Compound; Theory; Remark; Barrier height Φ_Bn [eV]; Barrier height Φ_Bp [eV]
YSi/Si(001) interface, with Te segregated at the interface; r2SCAN with HSE06 band edges; this method failed its lab check; 0.38; 0.74